- ZnGa<sub>2</sub>HfN<sub>4</sub> (No. 31): r2SCAN density 7.37 g/cm³, energy above competing phases 68 meV/atom, cohesive energy 4.93 eV/atom
- Ba<sub>2</sub>SrCa<sub>7</sub> (No. 65): r2SCAN density 2.15 g/cm³
- NiSn(BO<sub>3</sub>)<sub>2</sub> (No. 148): r²SCAN+U density 5.17 g/cm³, energy above competing phases -30 meV/atom
- InGaSb4 (Cmc21): r²SCAN+rVV10 density 5.61 g/cm³, energy above competing phases 83 meV/atom, cohesive energy 2.86 eV/atom
- TiRh<sub>2</sub>Cu (No. 123): r2SCAN density 9.80 g/cm³, energy above competing phases 10 meV/atom, cohesive energy 5.44 eV/atom, states at Fermi level 0.96 per eV per atom
- Os<sub>5</sub>GaAl<sub>7</sub> (No. 107): r2SCAN density 11.25 g/cm³, cohesive energy 5.78 eV/atom, states at Fermi level 0.212 per eV per atom
- Ca<sub>16</sub>Zr<sub>15</sub>SnO<sub>48</sub> (No. 2): r²SCAN0 density 4.74 g/cm³, energy above competing phases 0 meV/atom
- A15 Mo<sub>3</sub>Ge: r2SCAN density 9.96 g/cm³, energy above competing phases -86 meV/atom, cohesive energy 5.34 eV/atom, states at Fermi level 0.46 per eV per atom [experiment: density 9.7 g/cm³ (cubic)]
- amorphous SiCaAlON (30.4 at.% Si, 7.2 at.% Ca, 4.6 at.% Al, 23.7 at.% O and 34.1 at.% N): r²SCAN+rVV10 (remark: a learned potential made the glass) density 2.94 g/cm³
- amorphous tantalum yttrium hafnium oxide (Y/(Ta+Y+Hf) = 0.31, Hf/(Ta+Y+Hf) = 0.11): r²SCAN+rVV10 (remark: a learned potential made the glass) density 7.42 g/cm³
- Mn2Mo3O8 (P63mc): r2SCAN density 5.90 g/cm³, energy above competing phases -54 meV/atom, cohesive energy 5.65 eV/atom [experiment: density 5.75 g/cm³ (pycnometry)]
- TlNbI<sub>2</sub>Br<sub>4</sub> (No. 1): r²SCAN+rVV10 density 4.99 g/cm³, cohesive energy 3.08 eV/atom
- Sr₄IrBi (C2/c, No. 15): r2SCAN density 5.69 g/cm³
- La8Mg3AgSi8 (P4/m): r2SCAN density 4.97 g/cm³, energy above competing phases 23 meV/atom, cohesive energy 4.53 eV/atom, states at Fermi level 0.36 per eV per atom
- Cs<sub>3</sub>VTe<sub>3</sub>Se (No. 62): r²SCAN+rVV10 density 4.52 g/cm³, energy above competing phases 19 meV/atom, cohesive energy 3.26 eV/atom
- Ti2Nb3C (P-1): r2SCAN density 6.86 g/cm³, energy above competing phases 27 meV/atom, cohesive energy 6.40 eV/atom